Simulation summary

At the r2SCAN level, hexagonal LiSiB (P63mc) shows an E_form of -0.11 eV per atom.